Computed values

| formula | symmetry | method | result |
|---|---|---|---|
| trigonal AsSeI | P3m1 | DFT (r2SCAN) | unit cell volume 90.30 Å³; number of formula units Z 1; volume per atom 30.10 Å³ |
| NaSr2Bi7 | Cmmm | DFT (r2SCAN) | unit-cell volume (Z = 2) 644.6 Å³ |
| hexagonal Pd2Si | - | PET-OMat-S (machine-learned potential) | cell volume (Z = 3) 129.7 Å³ |
| trigonal Bi2Al5Se8Br5 | P3m1 | r2SCAN+D4 | conventional cell volume 568.4 Å³; number of atoms in the cell 20 |
| BaZnOS | P63mc | r2SCAN+D3(BJ) | conventional cell volume 169.2 Å³; number of formula units Z 2 |
| tetragonal Mg2CdZnS4 | P4/mmm | SevenNet-l3i5 (machine-learned potential) | cell volume V 148.5 Å³; number of formula units Z 1 |
| triclinic LiY9W4O24 | P-1 | DFT (r2SCAN) | conventional cell volume (38 atoms) 505.4 Å³ |
| NaTaO3 | R3c | DFT (r2SCAN) | volume of the conventional unit cell (hexagonal axes, Z = 6) 355.0 Å³; volume per atom 11.83 Å³ |
| PbCu2S2 | I4/mmm | rSCAN | unit cell volume 179.0 Å³; number of formula units Z 2; volume per atom 17.90 Å³ |
| monoclinic Ga4SeSTe4 | Cm | DFT (PBEsol) | unit cell volume 568.5 Å³; number of formula units Z 2 |
| NaBeP | P4/nmm | hybrid DFT (HSE06) | volume of the conventional unit cell (Z = 2) 93.99 Å³ |
| Mg2Zn3O5 | Cm | DFT (PBE) | unit-cell volume 245.9 Å³; number of formula units Z 2 |
| rhombohedral Cu3VSeS3 | R3m | DFT (PBEsol) | cell volume (hexagonal axes, 24 atoms) 461.2 Å³; volume per atom 19.22 Å³ |
| Ca3N2 | C2/m | DFT (PBEsol) | conventional cell volume (30 atoms) 503.4 Å³; volume per atom 16.78 Å³ |
| trigonal Hf5Mo4 | P-3m1 | WC | unit cell volume 165.3 Å³; number of formula units Z 1; volume per atom 18.36 Å³ |
| InPbS | R-3m | DFT (LDA) | volume of the unit cell (hexagonal axes) 488.1 Å³; number of atoms in the cell 18 |
| orthorhombic Zr3Ni4SiGe3 | Imm2 | DFT (PBEsol) | conventional cell volume 320.1 Å³; number of atoms in the cell 22 |
| cubic CdTe | - | PBEsol+D3 | unit cell volume 269.5 Å³; number of atoms in the cell 8; volume per atom 33.68 Å³ |
| SrAcFeTaO6 | P21 | r2SCAN+U | unit cell volume (Z = 2) 266.6 Å³ |
| hexagonal close-packed Ge | - | DFT (PBE) | volume of the unit cell (2 atoms) 38.70 Å³; volume per atom 19.35 Å³ |
| tetragonal HfNbO4 | I41/amd | DFT (LDA) | cell volume V 243.0 Å³; number of atoms in the cell 24 |
| cubic KTlSe | P213 | DFT (r2SCAN) | unit cell volume (12 atoms) 433.1 Å³; volume per atom 36.09 Å³ |
| Ge5C3 | P-43m | PET-OMAD-S (machine-learned potential) | unit cell volume (Z = 1) 114.6 Å³ |
| Zn2VO4 | Fd-3m | DFT (PBEsol) | volume of the unit cell (Z = 8) 586.1 Å³; volume per atom 10.47 Å³ |